{"compound": "hexagonal YPtIn", "space_group": "P-62m", "method": "PBEsol + spin-orbit coupling", "relative increase in electrical resistivity with temperature at 300 K [% per K]": 0.35, "electrical resistivity at 77 K [uOhm cm]": 9.4, "8 nm wire resistivity at 300 K along the best of three axes [uOhm cm]": 34, "current-weighted electron mean free path at 300 K [nm]": 4.8, "Drude momentum relaxation time at 300 K [fs]": 8.8, "electronic thermal conductivity from the Wiedemann–Franz law at 300 K [W/m-K]": 15}
{"compound": "Rh2O3(II)-type Fe2O3", "space_group": "Pbcn", "method": "DFT (r2SCAN)", "magnetic moment per atom [μ_B/atom]": 0.00, "expt.": "Fe2O3 (γ, defect spinel, Fd-3m): saturation moment per atom = 0.5 μB"}
{"compound": "wurtzite-derived ZnSiN2 (100) surface", "system": "outermost layer N, subsurface ZnSi, N and N, from the bulk band edges", "method": "hybrid DFT (HSE06)", "surface EA [eV]": 2.10}
{"compound": "TbCr3(BO3)4", "space_group": "R32", "method": "r²SCAN+U", "CBM effective mass [m_e]": 4.10}